Simulation summary

## Ba6PN2 (C2/m, no. 12)
r²SCAN+rVV10 results
layer spacing in the crystal: 7.75 Å
shortest contact between layers: 5.11 Å

## Ag2As2Se5 (C2/m)
r²SCAN+rVV10 results
layer spacing in the crystal: 9.37 Å
shortest contact between layers: 3.66 Å

## Hg2In2ZrCl6 (mercury indium zirconium chloride) (C2/m, no. 12)
r²SCAN+rVV10 results
layer spacing in the crystal: 7.81 Å
shortest contact between layers: 3.47 Å